Zr4Ta3TiGe4 (I-42m, No. 121) by r2SCAN+SOC → enthalpy of formation -0.73 eV per atom
Tl4HgCl4 (I4/m, No. 87) by r2SCAN+rVV10 → enthalpy of formation -0.96 eV per atom